Task: estimate the PW91 result for InGaPAs (Pmm2).
Answer: unit cell volume (4 atoms) 100.1 Å³

Q: What does r2SCAN give for Mg2Ir3Al2 (I4/mmm)?
A: The volume of the conventional unit cell (14 atoms) is 206.9 Å³ and the volume per atom is 14.78 Å³.

Task: estimate the PET-MAD-S 1.6 (machine-learned potential) result for LiYS2 (R-3m).
Answer: cell volume (hexagonal axes, Z = 3) 245.0 Å³

Q: What does r2SCAN give for CsY3Zn4Te2 (P-3m1)?
A: The cell volume V (20 atoms) is 552.2 Å³ and the volume per atom is 27.61 Å³.

Q: What does LDA+U+SOC give for Ag2UF8 (I4/mmm)?
A: The unit-cell volume is 323.8 Å³ and the number of formula units Z is 2.

Q: What does PBEsol give for Pd4AuIn3 (P4/mmm)?
A: The volume of the conventional unit cell (Z = 1) is 134.0 Å³.

Q: What does LDA give for Ti5Nb3 (Pm)?
A: The unit-cell volume is 132.1 Å³ and the number of atoms in the cell is 8.

Task: estimate the LDA result for CaC2-type LuC2.
Answer: unit-cell volume 71.64 Å³ and number of atoms in the cell 6